fcc Rn was studied in r2SCAN+D3(BJ), where its unit cell volume (4 atoms) equals 264.7 Å³ and its volume per atom equals 66.17 Å³. Within GFN1-xTB (tight binding), zinc blende SiGe is found to have a unit cell volume (8 atoms) of 185.1 Å³ and a volume per atom of 23.14 Å³. Within DFT-PBEsol, corundum-type Ti2O3 (space group R-3c) is found to have a unit cell volume (hexagonal axes, 30 atoms) of 306.1 Å³ and a volume per atom of 10.20 Å³. monoclinic SnO2 (space group C2/m) was studied in DFT-r2SCAN, where its unit cell volume (18 atoms) equals 229.9 Å³. Within DFT-r2SCAN, orthorhombic Ca2GeO4 (space group Ama2) is found to have a unit cell volume (28 atoms) of 375.8 Å³ and a volume per atom of 13.42 Å³. NaBaTiBiO6 (space group F-43m) was studied in DFT-PBE, where its unit cell volume equals 560.2 Å³ and its number of atoms in the cell equals 40. tetragonal MgHfZn (space group I4mm) was studied in DFT-HSE06, where its unit cell volume equals 115.9 Å³ and its number of formula units Z equals 2. Sc2Ni3Si (space group P63/mmc) was studied in DFT-PBEsol, where its unit cell volume equals 161.3 Å³, its number of atoms in the cell equals 12 and its volume per atom equals 13.44 Å³. tetragonal Lu5Se4S (space group I4/mmm) was studied in PET-MAD-S 1.6 (machine-learned potential), where its unit cell volume (20 atoms) equals 432.8 Å³. Ag2CdSe4 (space group I41/a) was studied in HSE12, where its unit cell volume (28 atoms) equals 645.8 Å³. orthorhombic In2NP (space group Pmn21) was studied in r2SCAN+D4, where its unit cell volume equals 159.0 Å³ and its number of formula units Z equals 2. hexagonal BaPdP (space group P63/mmc) was studied in DFT-r2SCAN, where its unit cell volume equals 146.5 Å³ and its number of formula units Z equals 2.